GaVO3 in P2_1/m by r2SCAN+U → total magnetic moment per atom 0.00 μ_B/atom
(C5H5NBr)(BF4) in C2/c by DFT (r2SCAN) → total magnetic moment per atom 0.00 μ_B/atom